Computed values

ZnHgS<sub>2</sub> [No. 115] by SevenNet-0 (machine-learned potential) -> unit-cell volume 93.99 Å³, number of formula units Z 1
Ca<sub>2</sub>Gd<sub>2</sub>O<sub>5</sub> [No. 12] by r²SCAN -> unit cell volume (Z = 2) 281.9 Å³, volume per atom 15.66 Å³
Li<sub>4</sub>Cu<sub>3</sub>Ni<sub>3</sub>Te<sub>2</sub>O<sub>16</sub> [No. 8] by r²SCAN -> volume of the conventional unit cell (56 atoms) 556.1 Å³
ZrN [F-43m] by SevenNet-0 (machine-learned potential) -> conventional cell volume 124.3 Å³, number of atoms in the cell 8
NbCrRuZn [F-43m] by r²SCAN -> unit cell volume 233.6 Å³, number of atoms in the cell 16
quartz-type BAsO4 [P3121] by r²SCAN -> unit-cell volume (Z = 3) 186.3 Å³
Ca<sub>2</sub>PdAu [No. 225] by TPSS -> cell volume 363.9 Å³, number of atoms in the cell 16
TiAg<sub>2</sub>Al [No. 225] by DFT-LDA -> volume of the unit cell (Z = 4) 250.5 Å³
LaZn3Ga [I4mm] by r²SCAN+rVV10 -> cell volume V (Z = 2) 191.6 Å³
AlGe<sub>3</sub>N<sub>5</sub> [No. 176] by r²SCAN -> volume of the conventional unit cell 636.7 Å³, number of atoms in the cell 54
Nb6MoRu [Fmmm] by GGA-PBEsol -> unit cell volume (Z = 4) 531.5 Å³
ZrTiGe<sub>2</sub> [No. 31] by GGA-PBE -> cell volume V 141.1 Å³, number of formula units Z 2, volume per atom 17.64 Å³
La2CeAs3 [P-3m1] by HSE -> volume of the conventional unit cell 175.4 Å³, number of formula units Z 1
BaCu<sub>2</sub>Se<sub>2</sub> [No. 139] by WC -> cell volume V 211.6 Å³, number of atoms in the cell 10
CdAl<sub>2</sub>O<sub>4</sub> (cadmium aluminate) [No. 111] by r²SCAN -> unit cell volume 91.95 Å³, number of atoms in the cell 7, volume per atom 13.14 Å³
Hf2Ti3MoN6 [Cm] by GGA-PBEsol -> unit cell volume (Z = 2) 243.6 Å³, volume per atom 10.15 Å³
Mg<sub>2</sub>PdO<sub>4</sub> [No. 74] by r²SCAN -> unit cell volume 305.2 Å³, number of atoms in the cell 28, volume per atom 10.90 Å³
SrGaSnH [P3m1] by GGA-PBE -> cell volume V 90.59 Å³, number of formula units Z 1
Cu<sub>2</sub>AuTaSe<sub>4</sub> [No. 111] by r²SCAN -> volume of the unit cell 194.8 Å³, number of formula units Z 1, volume per atom 24.35 Å³
CdHgZn<sub>5</sub>O<sub>7</sub> [No. 160] by GGA-PBEsol -> volume of the conventional unit cell (hexagonal axes, 42 atoms) 544.5 Å³, volume per atom 12.96 Å³
Mn<sub>3</sub>Pt [No. 59] by r²SCAN -> unit cell volume (8 atoms) 116.7 Å³
AlCdZr<sub>2</sub>Ni<sub>4</sub>In<sub>2</sub> [No. 38] by MACE-MPA-0 (machine-learned potential) -> volume of the conventional unit cell 337.3 Å³, number of formula units Z 2, volume per atom 16.87 Å³
CaLaAlO<sub>4</sub> [No. 107] by GGA-PBE -> cell volume V 173.6 Å³, number of formula units Z 2
Np<sub>2</sub>AsH<sub>2</sub>S [No. 164] by r²SCAN -> cell volume (6 atoms) 99.36 Å³